Computed values

* cubic AgBSi₄N₄ (space group P-43m): rMGGAC hole conductivity effective mass (directional harmonic mean) 1.181 mₑ
* monoclinic AgAlSe₂O₈ (space group C2/m): r2SCAN (remark: doubtful: two programs disagree under PBEsol) unit-cell parameter c 7.238 Å
* triclinic Ti₃NbSb (space group P-1): r2SCAN elastic stiffness constant C45 -1.3 GPa, elastic stiffness constant C46 8.5 GPa, elastic stiffness constant C56 7.7 GPa
* Ca(111) on top of Al-terminated Ti₂AlN(0001) (211 MAX structure): r2SCAN+rVV10 work of interfacial separation per unit area 1.79 J m-2, work of adhesion (capped at twice the metal surface energy) 1.12 J m-2, Young's contact angle 0 °, vertical distance across the interface 2.56 Å
* tetragonal Zr₂RuIn (space group P4/mmm), at 8 gigapascals: HSE06 D(E) averaged from about 0.2 eV below to about 0.2 eV above EF 0.564 states/eV per atom, average Fermi velocity 3.525 10⁵ m/s
* orthorhombic IrRu₃ (space group Pmmm): r2SCAN ρ 15.02 g/cm^3, mean distance to the closest neighbouring atom 2.664 Å, unit cell dimension a 2.683 Å, b 3.803 Å, unit-cell parameter c 5.370 Å, mean distance d_avg of the 12 nearest atoms from the Ru site 2.684 Å
* AlB2-type CrB2 (space group P6/mmm), +3% biaxial strain in the (0001) plane: BEEF-vdW (remark: doubtful; without LO-TO splitting) highest optical phonon frequency at Γ 814 cm⁻¹
* BaHf₀.₂₅Sn₀.₇₅O₃/La₀.₅Bi₀.₅YO₃ interface, strained to BaHf₀.₂₅Sn₀.₇₅O₃ (001): a dielectric-dependent hybrid + spin-orbit coupling (remark: this method failed a lab check: barrier for electrons) CBO (La₀.₅Bi₀.₅YO₃ relative to BaHf₀.₂₅Sn₀.₇₅O₃) 1.140 eV
* Ti4Nb4Mo (space group I4/mmm): r2SCAN resistivity × MFP, worst axis 16.1 ×10⁻¹⁶ Ω m²
* Mo₂S₂SeTe, 2D slab: HSE12s (remark: doubtful) ionization potential 6.08 eV
* orthorhombic NaAgAs₂ (space group Pna2₁): r2SCAN mean atomic volume 22.5 Å³ per atom
* cubic potassium zinc trifluoride: r2SCAN formation energy relative to the convex hull 0.0 meV atom⁻¹, cohesion energy 3.83 eV/atom, ρ 4.05 g/cm^3 [experiment: density 4.02 g/cm³ (perovskite)]
* tetragonal CaScAs (space group P4/nmm): r2SCAN size of the Sc NMR quadrupolar coupling CQ 7.35 MHz, max. NQR freq. (Sc) 1.57 MHz, principal component of the electric field gradient at the arsenic site 3.24 ×10²¹ V/m², As quadrupolar asymmetry parameter ηQ 0.28, size of the As NMR quadrupolar coupling CQ 24.3 MHz, max. NQR freq. (As) 12.3 MHz
* monoclinic Mn₂FePtNi₈ (space group Cm), (100)-plane biaxial strain: +1.6%: PET-OMat-S (machine-learned potential) strain energy Es 6.176 meV atom⁻¹, ⟨σ∥⟩ (tension positive) 5.153 GPa
* hexagonal Au₂InBi₂ (space group P6₃/mmc), at 2 gigapascals: MS-B86bl D(E) averaged from about 0.2 eV below to about 0.2 eV above EF 0.328 states/eV per atom
* orthorhombic K₄P₂₁I (space group Cmcm): r2SCAN+rVV10 shifted to the HSE06 gap theoretical E_onset − Eg 0.65 eV, direct absorption onset at α = 10 μm⁻¹ 3.22 eV, direct absorption coefficient at 589 nm 0.13 per μm, ideal PCE at 0.5 μm absorber thickness (direct transitions only) 12.1 %